DFT results

Ag$_{3}$IrRh$_{2}$S$_{6}$ (space group C2/m, no. 12)
functional: DFT (r2SCAN)
total magnetic moment: 0.00 μB/formula unit

Cd$_{4}$CrO$_{8}$Pa (space group R3m, no. 160)
functional: r2SCAN+U
net magnetic moment: 0.00 μB/formula unit

H$_{3}$MnTh (space group P4/mmm, no. 123)
functional: DFT (r2SCAN)
total spin moment: 0.00 μB per formula unit

Cr2SnBi4 (space group P21/m)
functional: r2SCAN+rVV10
magnetic moment: 0.05 μB/formula unit

TiV3In2Si2 (space group P3m1)
functional: DFT (r2SCAN)
remark: another spin order may be lower
magnetic moment: 1.74 μB/formula unit

AgOF (space group P-1)
functional: DFT (r2SCAN)
net magnetic moment: 0.00 μB per formula unit

thallium monosulfide (TlS) (space group R-3m, no. 166)
functional: DFT (r2SCAN)
magnetic moment: 0.00 μB/formula unit

NaSbSr (space group Pnma, no. 62)
functional: HSE06+D3
magnetic moment per formula unit: 0.00 μB

Heusler Co$_{2}$GeMn
functional: DFT (r2SCAN)
magnetic moment per formula unit: 5.02 μB

Br$_{6}$CdPdRb (space group C2, no. 5)
functional: r2SCAN+rVV10
total spin moment: 0.00 μB/formula unit

CrO$_{3}$Sb (space group R3c, no. 161)
functional: PBEsol+SOC
total spin moment: 0.00 μB per formula unit

Ge$_{2}$Rb$_{2}$Se$_{5}$ (space group R3, no. 146)
functional: r2SCAN+rVV10
magnetic moment: 0.00 μB per formula unit